When Hg$_3$Bi$_3$Te$_5$Se [Cm, No. 8] is calculated with r2SCAN meta-GGA (remark: doubtful: the cells may differ in a second way, such as a distortion that only some of them made, so their differences needn't come from the stated change), the Hill-averaged shear modulus G$_H$ is 13.50 GPa and the isotropic Young's modulus in the Voigt–Reuss–Hill (VRH) scheme is 35.45 GPa.
When Y4Se3S3 [Pmc21] is calculated with PET-OMat-S (machine-learned potential), the Hill-averaged shear modulus G$_H$ is 32.43 GPa, the isotropic Young's modulus in the Voigt–Reuss–Hill (VRH) scheme is 83.22 GPa, the Poisson's ratio (Hill) is 0.283, the polycrystalline P-wave velocity is 4.679 km/s, the v$_t$ (polycrystal) is 2.574 km/s and the Debye characteristic temperature from elastic data is 298.8 K.
When HfZrSiP [R3m, No. 160] is calculated with PET-OMat-S (machine-learned potential), the Hill-averaged shear modulus G$_H$ is 62.50 GPa, the isotropic Young's modulus in the Voigt–Reuss–Hill (VRH) scheme is 160.4 GPa, the elastic constant C$_{11}$ is 186.2 GPa, the elastic constant C$_{12}$ is 67.58 GPa, the elastic constant C$_{13}$ is 105.3 GPa and the elastic constant C$_{33}$ is 187.1 GPa.
When Cd$_3$Hg$_2$STe$_4$ [R3m, No. 160] is calculated with PET-OMat-S (machine-learned potential), the Hill-averaged shear modulus G$_H$ is 13.86 GPa, the isotropic Young's modulus in the Voigt–Reuss–Hill (VRH) scheme is 36.87 GPa, the elastic constant C$_{11}$ is 58.59 GPa, the elastic constant C$_{12}$ is 26.34 GPa, the elastic constant C$_{13}$ is 23.34 GPa and the elastic constant C$_{33}$ is 62.53 GPa.